Simulation summary

r2SCAN meta-GGA predicts that YbCd (Pm3̄m) (remark: without LO-TO splitting) has a highest-frequency Γ mode without LO–TO splitting of 107 1/cm.
r2SCAN meta-GGA gives Rb₂KInBr₄ (P2/m) (remark: without LO-TO splitting) a highest-frequency Γ mode without LO–TO splitting of 119 1/cm.
r2SCAN meta-GGA gives SrCuTeF (P4/nmm) (-2.4% uniaxial strain along [100]) (remark: without LO-TO splitting) a highest-frequency Γ mode without LO–TO splitting of 285 1/cm.
r²SCAN+rVV10 gives C₁₄H₁₂Co₃N₂O₁₂ (P1̄) (remark: without LO-TO splitting) a highest-frequency Γ mode without LO–TO splitting of 3729 1/cm.
DFT (PBEsol) predicts that CaNiAgSi₂ (I4̄m2) (on the lattice of CaNiCuSi2) (remark: without LO-TO splitting) has a highest-frequency Γ mode without LO–TO splitting of 490 1/cm.
HSE06 hybrid DFT predicts that Zn4OTe3 (P-43m) (-1.5% biaxial strain in the (001) plane) (remark: without LO-TO splitting) has a highest-frequency Γ mode without LO–TO splitting of 344 1/cm.
r²SCAN+rVV10 gives K₂SiAs₂ (Ibam) (remark: without LO-TO splitting) a highest-frequency Γ mode without LO–TO splitting of 420 1/cm.
PET-OMat-S (machine-learned potential) gives In₂Ga₃AsP₄ (Imm2) (remark: without LO-TO splitting) a highest-frequency Γ mode without LO–TO splitting of 347 1/cm.
DFT (PBEsol) predicts that ZnCu7 (Fm-3m) (remark: without LO-TO splitting) has a highest-frequency Γ mode without LO–TO splitting of 256 1/cm.
MACE-MPA-0 (machine-learned potential) predicts that ZrRu₅Si₄ (P4/mmm) (remark: without LO-TO splitting) has a highest-frequency Γ mode without LO–TO splitting of 409 1/cm.
PET-OMat-S (machine-learned potential) gives In₃Al₄P₄As₃ (R3m) (at 1 GPa) (remark: without LO-TO splitting) a highest-frequency Γ mode without LO–TO splitting of 441 1/cm.
r²SCAN+rVV10 gives InNbF₅ (Imma) (remark: has imaginary modes; without LO-TO splitting) a highest-frequency Γ mode without LO–TO splitting of 607 1/cm.